## AgZrNO (P4/mmm, tetragonal), under 2.5 GPa
PBEsol results
volume: 12 Å³ per atom